Hf2Re [I4/mmm]
functional: PBE
net moment per formula unit: 0.00 μB

La<sub>3</sub>Ga<sub>5</sub>NbO<sub>14</sub> [C2, monoclinic]
functional: r²SCAN
remark: the magnetic order is undecided
net moment per formula unit: 1.00 μB

Sr2OTe [P4/nmm]
functional: HSEsol
net moment per formula unit: 0.00 μB

MnCu<sub>4</sub>In [P6<sub>3</sub>mc, hexagonal]
functional: r²SCAN
net moment per formula unit: 4.27 μB

Ba5AuP [P21/m]
functional: r2SCAN+rVV10
net moment per formula unit: 0.00 μB

SrFeSi2O6 [Pbca]
functional: r2SCAN+U
net moment per formula unit: 0.00 μB

NbSeO<sub>4</sub> [Pmm2, orthorhombic]
functional: r2SCAN+rVV10
net moment per formula unit: 0.00 μB

Pb(BH<sub>4</sub>)<sub>2</sub> [P-3m1, trigonal]
functional: r²SCAN
net moment per formula unit: 0.00 μB

SrYGaTe<sub>4</sub> [P2/c, monoclinic]
functional: r²SCAN
net moment per formula unit: 0.00 μB

trigonal iron thiogallate
functional: r2SCAN+rVV10
net moment per formula unit: 0.00 μB

LaPdSn [Pnma, orthorhombic]
functional: r2SCAN+rVV10
net moment per formula unit: 0.00 μB

EuMn<sub>2</sub>P<sub>2</sub> [P-3m1, trigonal]
functional: HSE06
remark: other calculations of this phase find no net moment
net moment per formula unit: 16.96 μB

W<sub>3</sub>VCrN<sub>5</sub> [R3m, rhombohedral]
functional: PBEsol
remark: not the ground state
net moment per formula unit: 2.91 μB

Co<sub>2</sub>FeNi [Pmm2, orthorhombic]
functional: WC
remark: another spin order may be lower
net moment per formula unit: 6.28 μB

LiErO<sub>2</sub> [P2<sub>1</sub>/c, monoclinic]
functional: r²SCAN
remark: 4f moments left out
net moment per formula unit: 0.00 μB

K<sub>2</sub>BN<sub>2</sub> [I4/mmm, tetragonal]
functional: r²SCAN
net moment per formula unit: 0.00 μB